r2SCAN + SOC predicts that BiIn2CrO6 (R3, no. 146) has an orbital moment μL of Cr for spins parallel to the c axis of -0.036 Bohr magnetons and a Cr orbital magnetic moment (spin quantization axis along a) of -0.034 Bohr magnetons.